Calculated properties

According to DFT (r2SCAN), CuMn$_{2}$Se$_{2}$S$_{2}$ (F-43m) has an average Bader volume of Cu of 14.3 Å3, an average Bader volume of Mn of 10.2 Å3, an average Bader volume of Se of 25.2 Å3 and an average Bader volume of S of 23.4 Å3.

According to DFT (r2SCAN), NiCu$_{4}$Au$_{2}$ (I4/mmm) has an average Bader volume of Ni of 11.2 Å3, an average Bader volume of Cu of 12.1 Å3 and an average Bader volume of Au of 19.7 Å3.

At the DFT (r2SCAN) level, PuPd6Hg (P4/mmm) shows an average Bader volume of Pu of 17.0 Å3, an average Bader volume of Pd of 16.6 Å3 and an average Bader volume of Hg of 18.1 Å3.

According to DFT (r2SCAN), Al$_{5}$Ge (Cmmm) has an average Bader volume of Al of 14.9 Å3 and an average Bader volume of Ge of 22.7 Å3.

At the DFT (r2SCAN) level, La$_{2}$Fe$_{2}$Ge$_{2}$N (C2/m) shows an average Bader volume of La of 21.8 Å3, an average Bader volume of Fe of 13.4 Å3, an average Bader volume of Ge of 24.6 Å3 and an average Bader volume of N of 13.3 Å3.

According to DFT (r2SCAN), Sc$_{3}$S$_{4}$ (I4/mmm) has an average Bader volume of Sc of 10.2 Å3 and an average Bader volume of S of 26.8 Å3.

According to DFT (r2SCAN), Y$_{3}$Mg$_{3}$RhCuGa (P-6) has an average Bader volume of Y of 17.6 Å3, an average Bader volume of Mg of 8.5 Å3, an average Bader volume of Rh of 38.1 Å3, an average Bader volume of Cu of 39.5 Å3 and an average Bader volume of Ga of 37.9 Å3.

According to DFT (r2SCAN), Ti$_{3}$AuO (Cmcm) has an average Bader volume of Ti of 11.3 Å3, an average Bader volume of Au of 26.6 Å3 and an average Bader volume of O of 10.1 Å3.

At the DFT (r2SCAN) level, Ru5AuAl6 (Immm) shows an average Bader volume of Ru of 22.0 Å3, an average Bader volume of Au of 22.0 Å3 and an average Bader volume of Al of 5.1 Å3.

According to DFT (r2SCAN), Sr$_{2}$Cr$_{2}$OSe$_{2}$F$_{2}$ (I4/mmm) has an average Bader volume of Sr of 17.0 Å3, an average Bader volume of Cr of 10.9 Å3, an average Bader volume of O of 12.8 Å3, an average Bader volume of Se of 30.6 Å3 and an average Bader volume of F of 13.9 Å3.

At the DFT (r2SCAN) level, Mg$_{2}$RhAg (P4/mmm) shows an average Bader volume of Mg of 5.6 Å3, an average Bader volume of Rh of 28.1 Å3 and an average Bader volume of Ag of 25.1 Å3.

At the DFT (r2SCAN) level, Sr$_{2}$Eu(AsO$_{4}$)$_{2}$ (R-3m) shows an average Bader volume of Sr of 16.1 Å3, an average Bader volume of Eu of 18.5 Å3, an average Bader volume of As of 7.4 Å3 and an average Bader volume of O of 14.4 Å3.

According to DFT (r2SCAN), ScMg3Ir8 (P3m1) has an average Bader volume of Sc of 10.5 Å3, an average Bader volume of Mg of 5.8 Å3 and an average Bader volume of Ir of 20.9 Å3.

According to DFT (r2SCAN), SrMgZn2Ga (Imm2) has an average Bader volume of Sr of 20.1 Å3, an average Bader volume of Mg of 8.1 Å3, an average Bader volume of Zn of 25.5 Å3 and an average Bader volume of Ga of 30.1 Å3.

According to r2SCAN+rVV10, Cs$_{3}$Tm$_{3}$PuS$_{8}$ (R-3m) has an average Bader volume of Cs of 35.9 Å3, an average Bader volume of Tm of 14.5 Å3, an average Bader volume of Pu of 18.7 Å3 and an average Bader volume of S of 32.0 Å3.

According to r2SCAN+U, Cs$_{2}$NpBr$_{4}$F$_{2}$ (C2/m) has an average Bader volume of Cs of 39.8 Å3, an average Bader volume of Np of 18.7 Å3, an average Bader volume of Br of 41.7 Å3 and an average Bader volume of F of 19.8 Å3.

At the DFT (r2SCAN) level, Pd8Sn2Te (I4/mmm) shows an average Bader volume of Pd of 16.8 Å3, an average Bader volume of Sn of 15.8 Å3 and an average Bader volume of Te of 21.1 Å3.

At the DFT (r2SCAN) level, Ag$_{2}$CdGeO$_{4}$ (I-4) shows an average Bader volume of Ag of 18.3 Å3, an average Bader volume of Cd of 15.3 Å3, an average Bader volume of Ge of 7.7 Å3 and an average Bader volume of O of 13.0 Å3.

At the r2SCAN+U level, PbVF$_{5}$ (I4/m) shows an average Bader volume of Pb of 21.5 Å3, an average Bader volume of V of 7.7 Å3 and an average Bader volume of F of 14.1 Å3.

At the DFT (r2SCAN) level, Ba$_{2}$MgGa$_{2}$ (Immm) shows an average Bader volume of Ba of 33.5 Å3, an average Bader volume of Mg of 12.2 Å3 and an average Bader volume of Ga of 44.4 Å3.

At the DFT (r2SCAN) level, CsTl3F6 (P21/c) shows an average Bader volume of Cs of 36.6 Å3, an average Bader volume of Tl of 26.0 Å3 and an average Bader volume of F of 16.8 Å3.

According to DFT (r2SCAN), Th$_{2}$Ni$_{17}$ (P6$_{3}$/mmc) has an average Bader volume of Th of 19.5 Å3 and an average Bader volume of Ni of 11.7 Å3.

At the r2SCAN+rVV10 level, C11H11I2N5O4 (C2/c) shows an average Bader volume of C of 7.3 Å3, an average Bader volume of H of 6.0 Å3, an average Bader volume of O of 18.6 Å3, an average Bader volume of N of 14.1 Å3 and an average Bader volume of I of 39.4 Å3.

According to r2SCAN+U, α-NaMnO2 (C2/m) has an average Bader volume of Na of 7.6 Å3, an average Bader volume of Mn of 8.3 Å3 and an average Bader volume of O of 13.6 Å3.